| Compound | Symmetry | System | Method | Remark | Result | experiment |
|---|---|---|---|---|---|---|
| Rb5TlSe4 | Pmmn | - | r2SCAN+rVV10 | - | D_calc 3.70 g/cm³; decomposition energy (negative if stable) 62 meV per atom; crystal binding energy relative to isolated atoms 2.80 eV per atom | - |
| CuZn8 | #139 | - | r2SCAN | elastically unstable | D_calc 7.86 g/cm³ | - |
| amorphous Zn48Sn32Si20 oxide | - | - | r2SCAN+rVV10 | a learned potential made the glass | material density 5.347 g/cm³; Young's modulus 104.235 GPa; mean cation coordination number 4.762; average bond length d_avg 1.962 Å; formation energy per atom (E_form) -1.967 eV per atom | - |
| Sr16NiGa4Si27 | P-6m2 | - | r2SCAN+rVV10 | - | D_calc 3.83 g/cm³; decomposition energy (negative if stable) 23 meV per atom; crystal binding energy relative to isolated atoms 4.18 eV per atom; DOS at EF 0.46 per eV per atom | - |
| InMoO3 | #2 | - | r2SCAN | - | D_calc 6.87 g/cm³; decomposition energy (negative if stable) 223 meV per atom; crystal binding energy relative to isolated atoms 4.97 eV per atom | - |
| LiCuMgCrO4 | #10 | - | r2SCAN+U | - | D_calc 4.90 g/cm³; decomposition energy (negative if stable) 78 meV per atom | - |
| a-Co-Fe-P (18 at.% Fe and 12 at.% P, balance Co) | - | - | r2SCAN | a learned potential made the glass | material density 8.197 g/cm³; average CN 12.355; average bond length d_avg 2.508 Å; formation energy per atom (E_form) -0.037 eV per atom | - |
| Ti2AlInN | P2/c | 2 + 2 superlattice | r2SCAN | - | D_calc 5.416 g/cm³; average nearest-neighbor distance 2.339 Å; unit-cell parameter a 9.759 Å; b 6.102 Å; c 5.270 Å; β angle of the conventional unit cell 100.6 deg | - |
| In5P3Te3 | P2221 | - | r2SCAN+rVV10 | - | D_calc 5.29 g/cm³; decomposition energy (negative if stable) 16 meV per atom; crystal binding energy relative to isolated atoms 3.21 eV per atom | - |
| Y6Zn5 | Immm | - | r2SCAN | - | D_calc 5.37 g/cm³ | - |
| amorphous Hf62Si38 oxynitride with 27% N | - | - | r2SCAN+rVV10 | a learned potential made the glass | material density 7.132 g/cm³; Young's modulus 136.950 GPa; mean cation coordination number 5.265; average bond length d_avg 1.989 Å; formation energy per atom (E_form) -2.849 eV per atom | - |
| BaNbS4 | C2/c | - | r2SCAN+rVV10 | - | D_calc 3.94 g/cm³ | - |
| non-crystalline Te-Sn (14 at.% Sn, balance Te) | - | - | r2SCAN+rVV10 | a learned potential made the glass | material density 5.927 g/cm³; Young's modulus 21.065 GPa; average CN 2.677; average bond length d_avg 2.924 Å; formation energy per atom (E_form) 0.039 eV per atom | - |
| Mg13Se7S6 | #173 | - | r2SCAN | - | D_calc 2.76 g/cm³; decomposition energy (negative if stable) 15 meV per atom; crystal binding energy relative to isolated atoms 3.77 eV per atom | - |
| CaPtF6 | #148 | - | r2SCAN | - | D_calc 4.95 g/cm³; decomposition energy (negative if stable) -96 meV per atom; crystal binding energy relative to isolated atoms 4.22 eV per atom | density 4.86 g/cm³ (LiSbF6 type, powder) |
| Bi4MnFe3O12 | #1 | - | r2SCAN+U | - | D_calc 8.27 g/cm³; decomposition energy (negative if stable) 17 meV per atom | - |
| Mg2BeHgTe4 | #111 | - | r2SCAN | - | D_calc 5.137 g/cm³; average nearest-neighbor distance 2.611 Å; unit-cell parameter a 6.282 Å; c 6.296 Å; average bond length from Be to its 4 closest atoms 2.494 Å; average bond length from Mg to its 4 closest atoms 2.788 Å | - |
| Ag3InTiS4 | #215 | - | r2SCAN+rVV10 | elastically unstable | D_calc 4.54 g/cm³ | - |
| non-crystalline silicon zirconium aluminum oxide (Zr/(Si+Zr+Al) = 0.25, Al/(Si+Zr+Al) = 0.09) | - | - | r2SCAN+rVV10 | a learned potential made the glass | material density 3.055 g/cm³; Young's modulus 74.856 GPa; mean cation coordination number 4.414; average bond length d_avg 1.776 Å; formation energy per atom (E_form) -3.120 eV per atom | - |
| Sn0.5Ir0.5O2 | #136 | random solid solution | r2SCAN | - | D_calc 9.12 g/cm³ | - |
| BiS | #164 | - | vdW-DF-cx | - | D_calc 7.47 g/cm³; decomposition energy (negative if stable) 32 meV per atom; DOS at EF 0.08 per eV per atom | BiS (phase not stated): density 7.7 g/cm³ |
| SrGaAlTe4 | #23 | - | r2SCAN+rVV10 | - | D_calc 5.02 g/cm³; decomposition energy (negative if stable) 14 meV per atom; crystal binding energy relative to isolated atoms 3.60 eV per atom | - |
| Pd2Si3 | #194 | - | r2SCAN | - | D_calc 6.27 g/cm³ | - |
| AgRuS3 | P21 | no spin | r2SCAN+rVV10 | - | D_calc 6.07 g/cm³; crystal binding energy relative to isolated atoms 4.24 eV per atom; DOS at EF 0.247 per eV per atom | - |